We ran DFT (PBEsol) on Na3TeH (space group Pm-3m) and found that its volume is 20.8 Å³ per atom.
We ran r²SCAN with HSE06 band edges on a vacancy on the O sublattice in Ge(SeO3)2 (space group Pa-3) (growth conditions giving the lowest defect formation energy) and found that its formation energy with Fermi level at valence band top (charge +2) is -2.24 eV, its formation energy with Fermi level at valence band top (charge +1) is -0.82 eV, its formation energy with Fermi level at valence band top (charge 0) is 1.68 eV, its formation energy with Fermi level at valence band top (charge -1) is 6.34 eV and its formation energy with Fermi level at valence band top (charge -2) is 11.10 eV.